Calculated properties

Formula; Space group; Method; Result
rhombohedral LaOF; -; r²SCAN; "conventional cell volume (hexagonal axes) 286.6 Å³; number of formula units Z 6"
rhombohedral MgAlInHfO₆; R3; HSE06; unit cell volume (hexagonal axes, Z = 3) 328.5 Å³